KLiO (P63/mmc) | r2SCAN, harmonic | upper edge divided by lower edge of the lowest-frequency gap in the r2SCAN phonon spectrum (set to 1 without a gap): 1.05 | r2SCAN-calculated energy of zero-point motion: 52.2 meV/atom | lattice vibrational entropy (r2SCAN, T = 298 K): 71.1 J/(mol K)
half-Heusler TaFeSb, element: Sb | r2SCAN, harmonic | upper edge divided by lower edge of the lowest-frequency gap in the r2SCAN phonon spectrum (set to 1 without a gap): 1.14 | r2SCAN-calculated energy of zero-point motion: 36.3 meV/atom | lattice vibrational entropy (r2SCAN, T = 298 K): 88.8 J/(mol K) | harmonic vibrational heat capacity at 298 K calculated with r2SCAN: 69.0 J/(mol K) | average vibrational frequency of Sb (r2SCAN): 174 1/cm | one-dimensional root-mean-square displacement of antimony at 298 K from r2SCAN: 0.057 Å
orthorhombic ScNiSi2 (Cmcm, no. 63), element: Ni | r2SCAN, harmonic | upper edge divided by lower edge of the lowest-frequency gap in the r2SCAN phonon spectrum (set to 1 without a gap): 1.14 | r2SCAN-calculated energy of zero-point motion: 47.6 meV/atom | lattice vibrational entropy (r2SCAN, T = 298 K): 95.6 J/(mol K) | average vibrational frequency of Ni (r2SCAN): 216 1/cm | Ni-sublattice mean force constant at the r2SCAN level: 193 N/m | one-dimensional root-mean-square displacement of nickel at 0 K from r2SCAN: 0.0403 Å
Ba3Hf2O7 (I4/mmm) | r2SCAN, harmonic | upper edge divided by lower edge of the lowest-frequency gap in the r2SCAN phonon spectrum (set to 1 without a gap): 1.04 | r2SCAN-calculated energy of zero-point motion: 49.1 meV/atom | lattice vibrational entropy (r2SCAN, T = 298 K): 324 J/(mol K)
rhombohedral NaAcPo2 (R-3m, no. 166), element: Na | r2SCAN, harmonic | upper edge divided by lower edge of the lowest-frequency gap in the r2SCAN phonon spectrum (set to 1 without a gap): 1 | r2SCAN-calculated energy of zero-point motion: 14.2 meV/atom | lattice vibrational entropy (r2SCAN, T = 298 K): 209.2 J/(mol K) | average vibrational frequency of Na (r2SCAN): 107 1/cm | Na-sublattice mean force constant at the r2SCAN level: 16 N/m | one-dimensional root-mean-square displacement of sodium at 0 K from r2SCAN: 0.085 Å
trigonal Cs3BaSbTe (P3m1, no. 156), element: Ba | r2SCAN, harmonic | upper edge divided by lower edge of the lowest-frequency gap in the r2SCAN phonon spectrum (set to 1 without a gap): 1 | r2SCAN-calculated energy of zero-point motion: 11.0 meV/atom | lattice vibrational entropy (r2SCAN, T = 298 K): 355.8 J/(mol K) | average vibrational frequency of Ba (r2SCAN): 67 1/cm | Ba-sublattice mean force constant at the r2SCAN level: 41 N/m | one-dimensional root-mean-square displacement of barium at 0 K from r2SCAN: 0.0486 Å
orthorhombic CoMnO4 (Cmmm, no. 65) | r2SCAN, harmonic | upper edge divided by lower edge of the lowest-frequency gap in the r2SCAN phonon spectrum (set to 1 without a gap): 1.17 | r2SCAN-calculated energy of zero-point motion: 83.8 meV/atom | lattice vibrational entropy (r2SCAN, T = 298 K): 77.4 J/(mol K)
FeBe3 (Pm-3m) | r2SCAN, harmonic | upper edge divided by lower edge of the lowest-frequency gap in the r2SCAN phonon spectrum (set to 1 without a gap): 1.39 | r2SCAN-calculated energy of zero-point motion: 81.8 meV/atom | lattice vibrational entropy (r2SCAN, T = 298 K): 50.0 J/(mol K)
rutile GeO2 | r2SCAN, harmonic | upper edge divided by lower edge of the lowest-frequency gap in the r2SCAN phonon spectrum (set to 1 without a gap): 1.04 | r2SCAN-calculated energy of zero-point motion: 84.6 meV/atom | lattice vibrational entropy (r2SCAN, T = 298 K): 40.2 J/(mol K) | harmonic vibrational heat capacity at 298 K calculated with r2SCAN: 50.4 J/(mol K); vs measured: standard entropy = 9.5 cal/(mol K) (tetragonal, 298 K), heat capacity = 50.166 J/(mol K) (tetragonal, 298 K)
Sr2BeN2 (I4/mmm) | r2SCAN, harmonic | upper edge divided by lower edge of the lowest-frequency gap in the r2SCAN phonon spectrum (set to 1 without a gap): 1.39 | r2SCAN-calculated energy of zero-point motion: 63.5 meV/atom | lattice vibrational entropy (r2SCAN, T = 298 K): 118.5 J/(mol K)
CsCl-type ThSe | r2SCAN, harmonic | upper edge divided by lower edge of the lowest-frequency gap in the r2SCAN phonon spectrum (set to 1 without a gap): 1 | r2SCAN-calculated energy of zero-point motion: 21.6 meV/atom | lattice vibrational entropy (r2SCAN, T = 298 K): 81.4 J/(mol K)
Rb3Mo7S14F3 (P-1) | r2SCAN+rVV10, harmonic | upper edge divided by lower edge of the lowest-frequency gap in the r2SCAN phonon spectrum (set to 1 without a gap): 1.15 | r2SCAN-calculated energy of zero-point motion: 47.8 meV/atom | lattice vibrational entropy (r2SCAN, T = 298 K): 697 J/(mol K)
tetragonal LiCuSe (P4/nmm, no. 129), element: Cu | r2SCAN, harmonic | upper edge divided by lower edge of the lowest-frequency gap in the r2SCAN phonon spectrum (set to 1 without a gap): 1.04 | r2SCAN-calculated energy of zero-point motion: 29.8 meV/atom | lattice vibrational entropy (r2SCAN, T = 298 K): 107.1 J/(mol K) | average vibrational frequency of Cu (r2SCAN): 98 1/cm | Cu-sublattice mean force constant at the r2SCAN level: 43 N/m | one-dimensional root-mean-square displacement of copper at 0 K from r2SCAN: 0.0569 Å
tetragonal LiAlS2 (I-42d, no. 122) | r2SCAN, harmonic | upper edge divided by lower edge of the lowest-frequency gap in the r2SCAN phonon spectrum (set to 1 without a gap): 1.15 | r2SCAN-calculated energy of zero-point motion: 54.3 meV/atom | lattice vibrational entropy (r2SCAN, T = 298 K): 88.0 J/(mol K)
Hf2RuPdSn2 (P-4m2), element: Sn | r2SCAN, harmonic | upper edge divided by lower edge of the lowest-frequency gap in the r2SCAN phonon spectrum (set to 1 without a gap): 1 | r2SCAN-calculated energy of zero-point motion: 23.6 meV/atom | lattice vibrational entropy (r2SCAN, T = 298 K): 236.4 J/(mol K) | average vibrational frequency of Sn (r2SCAN): 133 1/cm | Sn-sublattice mean force constant at the r2SCAN level: 133 N/m | one-dimensional root-mean-square displacement of tin at 0 K from r2SCAN: 0.0349 Å
cubic Ba2HfTiO6 (Fm-3m, no. 225) | r2SCAN, harmonic | upper edge divided by lower edge of the lowest-frequency gap in the r2SCAN phonon spectrum (set to 1 without a gap): 1.34 | r2SCAN-calculated energy of zero-point motion: 55.1 meV/atom | lattice vibrational entropy (r2SCAN, T = 298 K): 233 J/(mol K)